First-principles data

| Crystal | Space group | Theory | Remark | Result |
|---|---|---|---|---|
| CuCoO3 | R-3 | r2SCAN+rVV10 | - | total magnetic moment per formula unit 0.00 μB |
| Hf2SnH | I4/mcm | GGA-PBEsol | - | total spin moment 0.00 μB/formula unit |
| ErNi3Al9 | R32 | r²SCAN | 4f moments left out | net magnetic moment 0.00 μB per formula unit |
| KBaTi2O6 | Fm-3m | LDA | - | total magnetic moment per formula unit 0.00 μB |
| K2CuBi | Amm2 | r2SCAN+rVV10 | - | net moment per formula unit 0.00 μB |
| KAgMnTe2 | P4/nmm | r2SCAN+rVV10 | - | total magnetic moment 0.00 μB/formula unit |
| tantalum oxynitride | P21 | r²SCAN | - | magnetic moment 0.00 μB per formula unit |
| Ta2Nb4SnC2P3 | P-6m2 | r²SCAN | - | net magnetic moment 0.00 μB/formula unit |
| CsSc(SeO4)2 | P-3 | r2SCAN+rVV10 | - | net magnetic moment per f.u. 0.00 Bohr magnetons |
| Mo35C4 | I4/mmm | r²SCAN | - | net moment per formula unit 0.00 μB |
| NaNiZrF7 | Cmcm | PBE+U | another spin order may be lower | total magnetic moment per formula unit 2.0 μB |
| HfSeS | P3m1 | r2SCAN+D4 | - | magnetic moment per formula unit 0.00 μB |
| L12 Zr3Al | - | rev-vdW-DF2 | - | net magnetic moment 0.00 μB/formula unit |
| NbTe2 | R3m | r2SCAN+rVV10 | - | net moment per formula unit 0.86 μB |
| Sc12MgIn3 | P4/mmm | r²SCAN | - | net magnetic moment 7.4 μB per formula unit |
| NaAgPdBr6 | R3 | r2SCAN+rVV10 | - | net magnetic moment per f.u. 0.00 Bohr magnetons |